Calculated properties

DFT-r2SCAN run on WRuZn in P4/nmm finished: Fermi-level density of states g(E_F) in the presence of SOC = 0.25 per eV per atom, E_coh (SOC) = 5.13 eV/atom
DFT-HSE06 run on BaTa2Se5S in Cm finished: cell volume per atom = 30.0 Å³/atom
r²SCAN+rVV10 run on Zn3Te2Se in Cc, (13-3) surface, ending in Zn over Zn4Te4Se2 finished: mean specific surface energy = 0.46 J m⁻², half the trace of the mean surface stress tensor (tensile positive) = 0.4 N/m
DFT-r2SCAN run on Ba₂Cu₃O₄F₂ in I4/mmm finished: shortest Cu–O distance = 1.91 Å, shortest Cu–F distance = 2.71 Å, shortest Ba–O distance = 2.77 Å
DFT-r2SCAN run on Sr₂NiIr₃Sn₄ in P4̄m2 finished: electron occupation of the 3d subshell per nickel atom = 9.0, nickel 3d band centre (filled states only, Fermi level at zero) = -1.61 eV, electron occupation of the 5d subshell per iridium atom = 8.3, iridium 5d band centre (filled states only, Fermi level at zero) = -2.51 eV, electron occupation of the 5s subshell per tin atom = 1.5, tin 5s band centre (filled states only, Fermi level at zero) = -7.95 eV
r²SCAN+rVV10 with HSE06 band edges run on CaO (100) [Fm3̄m]/Sc₂O₃ (100) [Ia3̄] junction finished: valence-band offset (CaO minus Sc₂O₃) = 0.69 eV, conduction-band offset (CaO minus Sc₂O₃) = 0.32 eV
DFT-r2SCAN run on Pd₂As₂O₇ in C2/c finished: stiffness coefficient c11 = 148 GPa, stiffness coefficient c12 = 37.0 GPa, stiffness coefficient c13 = 44.4 GPa, stiffness coefficient c22 = 53.4 GPa, stiffness coefficient c23 = 52.6 GPa, stiffness coefficient c33 = 77.5 GPa
DFT-r2SCAN run on Rh₅CuZn₆ in Immm finished: hyperbolic bandwidth = 0.00 eV, average interband ε₂ between 800 and 2500 nm = 24
DD-RSH-CAM run on m-HfO₂, Au on the Hf site finished: ZPL for capture of a valence-band hole (initial charge state -2) = 3.66 eV, reorganisation energy λ for hole capture by a centre of charge -2 = 1.38 eV, mean phonon energy ħω for hole capture at q = -2 = 64 meV, lower limit of the Huang-Rhys parameter for hole capture at q = -2 = 21.6, classical NMP hole-capture barrier (initial charge state -2) = 0.94 eV, emission peak energy for radiative hole capture in charge state -2 = 2.28 eV
rev-vdW-DF2 run on Y₃C₁₂As₂ in P3̄m1 finished: ΔE_f = -0.43 eV/atom
DFT-r2SCAN run on Ba₆NiPtAu₂ in R3 finished: average Ba Bader charge = 1.04 e, average Ni Bader charge = -1.50 e, average Pt Bader charge = -1.76 e, average Au Bader charge = -1.48 e
DFT-r2SCAN run on delta-Pd₂Al₃ (101̄0) surface in P3̄m1, top layer half a layer of Al, then PdAl finished: outward displacement of the outermost Al atoms relative to the slab centre = -0.09 Å